DFT results

LDA gives FeGa (P6/mmm) (remark: other calculations of this phase find no net moment) a total magnetization of 1.53 μB per formula unit.
GGA-PBEsol gives Heusler ErPd2Sn (remark: other calculations of this phase find no net moment) a magnetic moment of 2.65 μB per formula unit.
r2SCAN+rVV10 gives Na3BiTe3 (P213) a net magnetic moment of 0.00 μB per formula unit.
r2SCAN+rVV10 predicts that Ba2SiTe4 (P21/m) has a total magnetic moment per formula unit of 0.00 μB.